LaRu2Al2B (P4/mmm) / HSE06 / unit cell volume 99.51 Å³ / number of atoms in the cell 6
Mg₂Pt₄As (P4/mmm, No. 123) / r²SCAN / unit cell volume 113.3 Å³ / number of formula units Z 1